r2SCAN+SOC predicts that TbAuSn in P6_3mc, #186 (remark: The undoped crystal's own electrons and holes change the coefficient by 10 μV/K or more up to 10²⁰ per cm³ at 300 K, up to 10²⁰ at 600 K and up to 10²⁰ at 900 K, and the second set's often at heavier doping and lower temperature too. Those values, of which some even have their sign reversed, hang on the overlap, and on giving electrons and holes the same relaxation time. r2SCAN can close a real gap. In the DFT code and without spin-orbit coupling, HSE06 gives these bands no gap) has a Seebeck coefficient at zero doping and T = 300 K of -17 μV K⁻¹, a Seebeck coefficient at zero doping and T = 600 K of -21 μV K⁻¹ and a Seebeck coefficient at zero doping and T = 900 K of -21 μV K⁻¹.
r2SCAN+U predicts that TlFe3(SO4)2(OH)6 in R-3m has an rms displacement of S along c at 298 K of 0.075 angstrom, a root-mean-square displacement of sulfur perpendicular to the c axis at 298 K of 0.088 angstrom, an rms displacement of O along c at 298 K of 0.105 angstrom and a root-mean-square displacement of oxygen perpendicular to the c axis at 298 K of 0.106 angstrom.
r2SCAN+rVV10 with HSE06 band edges predicts that P21/c Ag2SiS3(001) on Fm-3m Li3Sb(100) has a valence band offset E_v(Ag2SiS3) − E_v(Li3Sb) of -2.22 eV and a conduction band offset E_c(Ag2SiS3) − E_c(Li3Sb) of -0.74 eV.
GGA-PBEsol predicts that Mo4Cr3 in I4/mmm, #139 has a lowest zone-center optical phonon frequency (negative if imaginary) of 86.06 cm⁻¹.
r2SCAN+U gives CuMgPdO4 in Imma, #74 a V/N of 11.0 A^3/atom.
HSE gives a random solid solution of Sn0.514Pb0.486Te in Fm-3m, #225 a theoretical band gap E_g of 0.64 eV.
r2SCAN+U+rVV10 predicts that (NH4)2Co(H2P2O7)2·2H2O in P-1, #2 has a net magnetization of 0.08 Bohr magnetons per atom.
mBEEF predicts that Fe2Ga2S5 in P63/mmc has a theoretical band gap E_g of 0.79 eV.
HSE predicts that C10H10Br2Cu2N2 in P-1, #2 has a theoretical band gap E_g of 2.03 eV.
r²SCAN gives ScTi4Co5 in P4/mmm a plasma frequency ω_p of 3.77 eV, a root mean square (RMS) electron velocity on the Fermi surface of 3.82 ×10⁵ m/s, a ρ·λ of 14.1 ×10⁻¹⁶ Ω m², a ħω_p,min of 3.54 eV, a maximum plasma energy ħω_p of 3.88 eV and a ρλ product along the best axis of 12.9 ×10⁻¹⁶ Ω m².
r2SCAN+U predicts that NiV2O6·4H2O in C2/c, #15 (remark: elastically unstable) has a C44 of 7.7 GPa, a C55 of 26.7 GPa, a C66 of 4.3 GPa, a C15 of -12.9 GPa, a C25 of -9.8 GPa and a C35 of -23.7 GPa.
r²SCAN predicts that MgB12C2 in Imma, #74 has a net magnetization of 0.00 Bohr magnetons per atom.
HSE predicts that calcium iron hydride in Fm-3m, #225 has a theoretical lowest direct bandgap of 3.91 eV and a theoretical E_g (with SOC) of 3.89 eV.
r2SCAN+SOC predicts that Tl6SCl4 in P4/mnc, #128 has a spin-orbit-induced spin splitting in the valence band of 0.00 meV, a linear spin-splitting coefficient for holes of 0.00 eV Å, a conduction-electron spin splitting of 0.00 meV and a coefficient α of the linear-in-k spin splitting in the conduction band of 0.00 eV Å.
r²SCAN predicts that MgSc3Hf2N6 in C2/m, #12 has a spectral reflectance R(λ) at 450 nm of 25 %, a spectral reflectance R(λ) at 550 nm of 15 %, a spectral reflectance R(λ) at 633 nm of 9 % and a spectral reflectance R(λ) at 650 nm of 8 %.
r²SCAN gives Zr2Nb2Pt in I4/mmm, #139 a closest Nb–Nb contact distance of 2.82 angstrom and a NN Zr–Pt separation of 2.90 angstrom.
r²SCAN predicts that MgZnCo4S8 in F-43m, #216 has a largest component of the Pockels tensor of 0.79 pm/V, a maximum electro-optic figure of merit n³r of 30.1 pm/V, a maximum electro-optic figure of merit n³r/ε (ε along the field) of 2.42 pm/V and a refractive index of 3.368.
r²SCAN gives TaW2Ag in Fm-3m, #225 a lattice parameter a of 6.442 angstrom, a ρ of 16.31 g/cm^3 and a mean nearest-neighbor separation of 2.789 angstrom.
r²SCAN gives ZrNb2VN4 in P2/m, #10 (ferromagnetic (100) sheets with alternating magnetization) a ρ of 7.404 g/cm^3 and a mean nearest-neighbor separation of 2.189 angstrom.
AM05 gives Pb2Zn3CdO6 in C2, #5 a hole effective mass (harmonic mean over directions) of 0.844 m_0.
GGA-PBEsol gives CsRbMg2Sb2 in P4mm, #99 (remark: doubtful) a static dielectric constant of 12.6.
r²SCAN gives the (010) surface of Tl2Cu2ZrS4 in C2/m (7.4 Å film) a specific surface energy of 0.46 J/m2.
GGA-PBEsol predicts that Cs3PS4 in I-43m has a V/N of 34.5 A^3/atom.
HSE predicts that Y3InN2 in P6_3/mmc, #194 has a theoretical band gap E_g of 0.00 eV.
r²SCAN gives La3Pd4Pt2Si6 in P4mm, #99 a 5d-projected electron count per La site in the occupied bands of 2.2, an occupied La 5d band center relative to the Fermi level of -2.75 eV, a 4f-projected electron count per La site in the occupied bands of 0.2, an occupied La 4f band center relative to the Fermi level of -2.22 eV, a 4d-projected electron count per Pd site in the occupied bands of 9.2 and an occupied Pd 4d band center relative to the Fermi level of -3.84 eV.
PET-OMat-S (machine-learned potential) gives Ag2Co5Cu in Cmmm (remark: without LO-TO splitting) a highest Γ-point phonon frequency of 261 cm⁻¹.
r²SCAN gives Sr2Ca(PO4)2 in R-3m, #166 (remark: has imaginary modes) a high-frequency dielectric constant of 2.98, a refractive index of 1.73, a refractive index anisotropy (Δn) of 0.014, a below-gap reflectance of 0.071, a high-frequency polarizability α_∞ of 15.3 Å³ per formula unit and a frequency of the highest polar LO mode of 1197 cm⁻¹.
r2SCAN+SOC predicts that holes in Na3NpO4(OH)2 in Fdd2 (remark: The undoped crystal's own electrons and holes change the coefficient by 10 μV/K or more up to 10¹⁸ per cm³ at 900 K, and the second set's often at heavier doping and lower temperature too. Those values hang on the gap, and on giving electrons and holes the same relaxation time. r2SCAN usually makes a gap too narrow. HSE06 gives these bands a gap of 3.14 eV; The holes are so heavy that they may hop rather than move in bands, which the calculation assumes) has a maximum PF/τ at 300 K of 4.2 ×10¹⁰ W/(m K² s), a maximum PF/τ at 600 K of 3.9 ×10¹⁰ W/(m K² s) and a maximum PF/τ at 900 K of 3.4 ×10¹⁰ W/(m K² s).
r2SCAN+U gives CoMnTeO6 in P4_2nm, #102 an effective mass of conduction electrons within the a–b plane of 0.43 m_0 and an effective electron mass in the c direction of 2.2 m_0.
r²SCAN predicts that SrHo2S4 in Pnma, #62 has a 5d-projected electron count per Ho site in the occupied bands of 1.8, a 3p-projected electron count per S site in the occupied bands of 4.9 and a mean energy of the filled sulfur 3p states measured from the valence band edge of -1.84 eV.
HSE gives Mn2ZrF8·6H2O in C2/c, #15 a theoretical band gap E_g of 5.52 eV.
r2SCAN+rVV10 with HSE06 band edges predicts that N on S's site in MgCd4S5 in R3m (site 3a at 0 0 0.35) (remark: further charges may be stable) has a ZPL (e⁻ capture at q = 0) of 1.82 eV, a Franck–Condon relaxation energy on electron trapping by the 0 charge state of 0.57 eV, an average phonon energy ⟨ħω⟩ for electron trapping at a defect of charge 0 of 36 meV, a lower-bound Huang-Rhys factor for capture of an electron by the defect with charge 0 of 16.0, a classical electron capture barrier ΔE_b (initial charge 0) of 0.68 eV and a luminescence peak if a centre of charge 0 captures an electron radiatively of 1.25 eV.